At the GGA-PBEsol level, Pt₂Ga₂Sn (space group P3̄m1, trigonal) shows a volume of the unit cell (5 atoms) of 89.92 Å³.
According to r²SCAN, FrPtTl (space group C2/m) has a unit cell volume of 415.0 Å³ and a number of atoms in the cell of 12.
At the HSE level, RbAuI₂ (space group P2/m, monoclinic) shows a unit cell volume of 206.0 Å³ and a number of atoms in the cell of 4.
According to GGA-PBEsol, KMg₂Cd₂P₃ (space group R3̄m, rhombohedral) has a conventional cell volume (hexagonal axes, Z = 3) of 557.3 Å³.
At the r²SCAN+rVV10 level, Si₂O₃Se (space group C2, monoclinic) shows a volume of the unit cell (12 atoms) of 204.1 Å³ and a volume per atom of 17.01 Å³.
At the BEEF-vdW level, ZrPt₂Zn (space group P4/mmm, tetragonal) shows a conventional cell volume of 67.72 Å³ and a number of atoms in the cell of 4.
At the HSE level, Y₂SiTe (space group Cmcm, orthorhombic) shows a conventional cell volume (Z = 4) of 402.4 Å³ and a volume per atom of 25.15 Å³.
According to GGA-PBE, MnOBr (space group R3̄, rhombohedral) has a volume of the unit cell (hexagonal axes) of 1022 Å³ and a number of atoms in the cell of 54.
At the r²SCAN+rVV10 level, Rb₂YbMgAs₂ (space group P4̄m2, tetragonal) shows a unit cell volume (Z = 1) of 184.8 Å³.
According to PET-MAD-S 1.6 (machine-learned potential), Au₂Cd₃ (space group R3̄m, rhombohedral) (remark: doubtful: it relaxed to a cell whose proportions differ from the given one's by over 8%) has a cell volume V (hexagonal axes, Z = 3) of 296.9 Å³.
At the CHGNet 0.3.0 (machine-learned potential) level, nickelous oxide (space group P4₂/mnm, tetragonal) (remark: doubtful: it relaxed to a cell whose proportions differ from the given one's by over 8%) shows a volume of the conventional unit cell of 102.3 Å³ and a number of formula units Z of 4.
According to MACE-MPA-0 (machine-learned potential), LiAl₃ (space group Cmmm, orthorhombic) has a unit-cell volume of 131.2 Å³ and a number of formula units Z of 2.
At the N12 level, La3YRh4 (space group Cm) shows a volume of the unit cell of 359.4 Å³, a number of formula units Z of 2 and a volume per atom of 22.46 Å³.
According to GGA-PBE, beta-tritin tetranitride has a unit cell volume of 239.9 Å³, a number of formula units Z of 2 and a volume per atom of 17.14 Å³.
According to GGA-PBEsol, Hf2Co2Ag (space group P4/mbm) has a unit cell volume of 154.9 Å³ and a number of atoms in the cell of 10.
According to r²SCAN+U, Tl₂InPuCl₆ (space group P2₁/c, monoclinic) has a unit-cell volume of 653.6 Å³ and a number of atoms in the cell of 20.